Calculations on hexagonal Y$_{3}$CoGa$_{3}$Sn$_{2}$ in No. 189 with r2SCAN yield an average volume of yttrium atoms by Bader partitioning of 16.6 Å^3, an average volume of cobalt atoms by Bader partitioning of 17.3 Å^3, an average volume of gallium atoms by Bader partitioning of 20.3 Å^3 and an average volume of tin atoms by Bader partitioning of 32.8 Å^3.
Calculations on tetragonal Mo$_{5}$Pt$_{4}$ in No. 139 with r2SCAN yield an E$_{f}$ of -0.21 eV/atom.
With DD-RSH-CAM, we obtain for N incorporated on the Te sublattice ($\mathrm{N_{Te}}$) in tetragonal AgCuAl$_{2}$Te$_{4}$ in No. 121 an E(0/−1) - E$_{VBM}$ of 0.07 eV and an E$_{CBM}$ - E(0/−1) of 1.73 eV.
With r2SCAN, we obtain for post-perovskite CaPtO$_{3}$ a total magnetic moment per atom of 0.00 μ_B/atom.
With HSE06 + SOC, we obtain for the junction between Al$_{x}$Ga$_{1-x}$N (x = 0.25) and In$_{x}$Al$_{1-x}$N (x = 0.1875) (substrate: ZnO(0001)) a calculated E$_{g}$(Al$_{0.25}$Ga$_{0.75}$N) of 3.445 eV and a calculated E$_{g}$(In$_{0.1875}$Al$_{0.8125}$N) of 3.665 eV.
Calculations on Mg incorporated on the Tb sublattice ($\mathrm{Mg_{Tb}}$) in tetragonal TbSF in No. 129 with r2SCAN with HSE06 band edges (remark: further charges may be stable) yield a non-4f unpaired-electron count for net charge 0 of 1 and a non-4f unpaired-electron count for net charge -1 of 0.00.
Calculations on amorphous As36Ge13Te51 with a learned potential yield a density of 5.190 g/cm3, an atomic number density of 30.798 atoms/nm³ and a mean coordination number ⟨r⟩ of 2.700.
With r2SCAN+rVV10 shifted to the HSE06 gap, we obtain for K2CdBr3Cl in Immm a threshold energy for direct absorption of 1 per micrometer of 4.14 eV, a calculated absorption edge offset above E$_{g}$ of 0.33 eV, a threshold energy for direct absorption of 10 per micrometer of 4.95 eV, an α at 589 nm (direct transitions only) of 0.00 per μm and a theoretical maximum power conversion efficiency of a 0.5 μm thick solar cell from direct absorption of 0.0 %.
Calculations on tetragonal Sr$_{2}$Ir$_{2}$AlSi in No. 99 (-3% (001) biaxial strain) with TM yield an atomic volume of 22.6 Å3/atom.
With r2SCAN, we obtain for tetragonal NbW$_{5}$Mo$_{4}$ in No. 123 a density of states at the Fermi level of 0.46 per eV per atom.
Calculations on Mg$_{7}$Si$_{2}$O$_{8}$(OH)$_{6}$ phase A (300 K) with r2SCAN yield an intragrain lattice thermal conductivity along a for a grain size of 100 nm of 3.5 W/m-K, a phonon thermal conductivity in the b direction inside one 100 nm grain of 3.5 W/m-K and a phonon thermal conductivity in the c direction inside one 100 nm grain of 4.0 W/m-K.
With r2SCAN, we obtain for monoclinic PbGdF$_{5}$ in No. 15 an unsigned on-site spin magnetic moment (Gd, w/ SOC) of 6.84 μ_B and a total spin magnetization with SOC of 6.97 μB per formula unit.
With r2SCAN, we obtain for Ba3MgPtO6 in R-3c a barium electric field gradient (V$_{zz}$) of 11.5 ×10²¹ V/m², an electric field gradient asymmetry η at the barium nucleus of 0.32, a magnitude of the Ba quadrupole coupling constant of 65.8 MHz, a highest NQR transition frequency for Ba of 33.5 MHz, a magnesium electric field gradient (V$_{zz}$) of -1.30 ×10²¹ V/m² and an electric field gradient asymmetry η at the magnesium nucleus of 0.00.
Calculations on orthorhombic LaIrB in No. 64 with r2SCAN yield a density of 9.92 g/cm3.
With r2SCAN, we obtain for monoclinic Rb$_{2}$LiLa(BO$_{3}$)$_{2}$ in No. 14 a first-order pressure coefficient of the electronic gap of 83.9 meV/GPa, a calculated ∂E$_{g}$/∂(ln V) of -4.78 eV, a calculated V(∂E$_{g}$^dir/∂V) of -4.78 eV and an inverse volume compressibility of 57.0 GPa.
Calculations on Ba3Mg7Zn2 in R-3m with r2SCAN yield a K$_{0}$ of 27 GPa.